Computed values

When tetragonal scandium digermanide (ScGe2) (space group I41/amd, tetragonal) is calculated with r2SCAN, the cell volume V is 441.4 Å³ and the number of formula units Z is 8.
We ran r²SCAN+rVV10 on C15H17N3O3 (space group P-1) and found that its unit-cell volume is 680.2 Å³ and its number of formula units Z is 2.
When triclinic Zn3Si5N8 (space group P1, triclinic) is calculated with r2SCAN, the cell volume V (Z = 1) is 167.8 Å³.
We ran PET-MAD-S 1.6 (machine-learned potential) on tetragonal Ba4H4IBr3 (space group I4mm, tetragonal) and found that its cell volume (Z = 2) is 632.3 Å³.
We ran r2SCAN on hexagonal HfScB4 (space group P6/mmm, hexagonal) and found that its unit cell volume (Z = 1) is 59.76 Å³.
We ran r2SCAN on orthorhombic AlAuHf (space group Pnma, orthorhombic) and found that its unit cell volume (Z = 4) is 214.7 Å³ and its volume per atom is 17.89 Å³.
When monoclinic ordered Hf0.5Ti0.5Cl4 (space group P2, monoclinic) is calculated with PET-OMat-S+D3(BJ) (machine-learned potential), the volume of the conventional unit cell (10 atoms) is 261.5 Å³ and the volume per atom is 26.15 Å³.
We ran r2SCAN on orthorhombic NaK2IF2 (space group Pnma, orthorhombic) and found that its volume of the conventional unit cell (24 atoms) is 569.3 Å³.
When orthorhombic FeGe3O8 (space group Cmmm, orthorhombic) is calculated with r²SCAN+U, the conventional cell volume is 228.2 Å³ and the number of formula units Z is 2.
We ran r²SCAN+U on Sr6Co2RuO12 (space group C2/m) and found that its unit cell volume (Z = 2) is 556.9 Å³.
We ran HSE06+D3 on CdZn2O3 (space group Cmc21) and found that its volume of the conventional unit cell (Z = 4) is 309.6 Å³ and its volume per atom is 12.90 Å³.
We ran r2SCAN on Ti3Co2Au3 (space group P4/mmm) and found that its unit cell volume (8 atoms) is 122.2 Å³.
When orthorhombic Ti2N2BrI (space group Pmm2, orthorhombic) is calculated with HSE06+D3(BJ), the cell volume is 111.2 Å³ and the number of formula units Z is 1.
When orthorhombic ordered Sn0.5Si0.25Ge0.25Se2 (space group Pmmm, orthorhombic) is calculated with MACE-MPA-0 (machine-learned potential), the conventional cell volume is 312.1 Å³, the number of atoms in the cell is 12 and the volume per atom is 26.01 Å³.
We ran vdW-DF-cx on K2CuIn3Se6 (space group C2/c) and found that its unit cell volume is 2793 Å³, its number of atoms in the cell is 96 and its volume per atom is 29.09 Å³.
When orthorhombic Nb3C2 (space group Fddd, orthorhombic) is calculated with r²SCAN+rVV10, the unit cell volume (Z = 16) is 1043 Å³.
We ran PBEsol on Ga4Sb3P (space group P-43m) and found that its unit cell volume is 209.8 Å³ and its number of formula units Z is 1.
We ran PBEsol on Ta2Cu2C (space group R-3m) and found that its cell volume (hexagonal axes) is 200.2 Å³ and its number of atoms in the cell is 15.
We ran rev-vdW-DF2 on rhombohedral TaSCl (space group R3m, rhombohedral) and found that its volume of the conventional unit cell (hexagonal axes) is 735.8 Å³ and its number of atoms in the cell is 36.
We ran LDA on rhombohedral BiTlInCs (space group R3m, rhombohedral) and found that its volume of the unit cell (hexagonal axes) is 448.3 Å³ and its number of atoms in the cell is 12.
We ran r2SCAN on monoclinic aluminum orthovanadate (AlVO4) (space group P21/c, monoclinic) and found that its cell volume (Z = 4) is 400.6 Å³.
When monoclinic BaSbAs (space group P21/m, monoclinic) is calculated with PBEsol, the unit cell volume (6 atoms) is 187.1 Å³ and the volume per atom is 31.18 Å³.
When tetragonal RhSrC2 (space group P41, tetragonal) is calculated with r2SCAN, the volume of the unit cell (Z = 4) is 246.2 Å³.
We ran optB86b-vdW on orthorhombic barium manganese fluoride (BaMnF4) (space group Cmc21, orthorhombic) and found that its cell volume V is 378.7 Å³ and its number of atoms in the cell is 24.
When rhombohedral H3B7O9 (space group R3, rhombohedral) is calculated with PBE, the unit cell volume (hexagonal axes, 57 atoms) is 1562 Å³.
We ran BEEF-vdW on MgCd4S5 (space group Imm2) and found that its volume of the unit cell is 517.4 Å³ and its number of atoms in the cell is 20.
When tetragonal SnInAgSe4 (space group I-4, tetragonal) is calculated with HSE06+D3, the cell volume V is 373.9 Å³ and the number of formula units Z is 2.
We ran r2SCAN on Nd3Rh7Sb4 (space group C2/m) and found that its unit cell volume (Z = 2) is 553.0 Å³.
We ran r2SCAN on tetragonal Ti2Na2As2O (space group I4/mmm, tetragonal) and found that its unit cell volume is 251.6 Å³ and its number of formula units Z is 2.
We ran PBEsol on α-AuTi3 (space group Pm-3m, cubic) and found that its volume of the conventional unit cell is 64.91 Å³ and its number of atoms in the cell is 4.
We ran MACE-MPA-0 (machine-learned potential) on hexagonal AuZnSb (space group P63mc, hexagonal) and found that its unit cell volume (6 atoms) is 134.9 Å³.
We ran PBEsol+D3 on trigonal In2AlB3P3Sb3 (space group P31m, trigonal) and found that its volume of the unit cell (12 atoms) is 248.0 Å³ and its volume per atom is 20.67 Å³.